With r²SCAN, we obtain for O5Pu2S2Ti2 in I4/mmm a current spin polarization of 99 %.
With r²SCAN, we obtain for Al substituting for Ge or Si at the SiO2/Si0.75Ge0.25(001) interface (1.66×10¹⁴ atoms/cm²) (remark: includes band bending; an idealized interface; this method failed its lab check) a dopant-induced potential step at the SiO2/Si0.75Ge0.25 interface (positive when SiO2 bands rise relative to Si0.75Ge0.25) of 0.77 eV.
Calculations on glassy Si53O10H37 (1.941 g/cm3) with r²SCAN (remark: a learned potential made the glass) yield a low-frequency dielectric constant of 8.505.
With r²SCAN, we obtain for AsBi2Hf4P in P-3m1 an electron occupation of the 5d subshell per hafnium atom of 3.2, a band center ε_5d − EF of occupied Hf states of -2.90 eV, an electron occupation of the 6s subshell per bismuth atom of 1.6, a band center ε_6s − EF of occupied Bi states of -11.41 eV, an electron occupation of the 6p subshell per bismuth atom of 3.6 and a band center ε_6p − EF of occupied Bi states of -3.02 eV.
With PBEsol, for the best-conducting or the mean polarisation, we obtain for Co2In5Zr4 in P2/m (wavelength: 555, thickness: 200) (remark: above a zero of ε1 at 1.13 eV that is too damped to count) a lowest plasmon energy ħω_p (highest-conductivity or averaged polarization) of 13.73 eV.
Calculations on AlLa3O6 in Cmc21 with r²SCAN yield a dNN(Al–O) of 1.77 angstrom and a dNN(La–O) of 2.33 angstrom.
Calculations on MnCo in Pmma (+0.5% biaxial strain in the (001) plane) with mBEEF yield a density of electronic states g(E) within roughly 0.2 eV on either side of the Fermi level of 0.782 states/eV per atom, an average Fermi velocity of 3.302 10⁵ m/s, a strain energy Es of 0.817 meV atom⁻¹ and a ⟨σ∥⟩ (tension positive) of 2.969 GPa.
Calculations on SrTaNbIr2 in I-4m2 with r²SCAN yield an electric field gradient (EFG) Vzz at strontium nuclei of 3.45 ×10²¹ V/m², a Sr quadrupolar asymmetry parameter ηQ of 0.00, a Sr quadrupolar coupling constant CQ (absolute value) of 25.4 MHz, a highest pure quadrupole resonance frequency of strontium of 4.24 MHz, an electric field gradient (EFG) Vzz at tantalum nuclei of 27.4 ×10²¹ V/m² and a Ta quadrupolar asymmetry parameter ηQ of 0.00.
Calculations on conduction electrons in Ga2SSe2 in Cc with HSE06+SOC yield a Seebeck coefficient α for a doping density of 1e+18/cm³ at room temperature of -300 μV K⁻¹, a Seebeck coefficient α for a doping density of 1e+19/cm³ at room temperature of -126 μV K⁻¹ and a Seebeck coefficient α for a doping density of 1e+20/cm³ at room temperature of -34 μV K⁻¹.
With r2SCAN+rVV10, we obtain for C4H14CdCl2N2O5S in P21 a me* along b of 0.67 m0, an electron effective mass at 11° from [101] of 0.84 m0 and an electron effective mass at 12° from [10−1] of 1.1 m0.
Calculations on neutral antisite Fe on the Al sublattice (Fe_Al) (next to 10 Fe) in Al5Fe10Ga in C2 (32-atom simulation cell) with r²SCAN (remark: doubtful: the cells may differ in a second way, such as a distortion that only some of them made, so their differences needn't come from the stated change) yield a density of electronic states g(E) within roughly 0.4 eV on either side of the Fermi level of 0.515 states/eV per atom, a DOS spin polarization near EF of -45.08 %, a total spin moment ms of the cell of 51.5 μ_B and a largest local magnetic moment (spin contribution) of 2.909 μ_B.
Calculations on Sr2FeNbO6 in P21/c with r2SCAN+rVV10 (remark: not the ground state; doubtful) yield a directional harmonic mean hole mass ⟨1/mh*⟩⁻¹ of 0.683 m0.
With r2SCAN+SOC, we obtain for holes in CuAuAl2Te4 in I-4 a peak relaxation-time-normalized power factor at 600 K with S at least 100 μV K⁻¹ in absolute value of 21 ×10¹⁰ W/(m K² s).
With PET-OMat-S (machine-learned potential), we obtain for CoBiS in Pmn21 (remark: without LO-TO splitting) a top zone-centre optical mode of 317 cm⁻¹.
Calculations on In4AlP3Sb2 in Imm2 (at 2 GPa) with PBEsol yield a calculated Eg^dir of 0.181 eV.
Calculations on Ti4TaAl3 in P4/mmm with r²SCAN yield a L* (CIELAB colour) of 80, an a* value of -1, a CIE 1976 b* coordinate of 3 and a colour coordinate C* (CIELAB) of 3.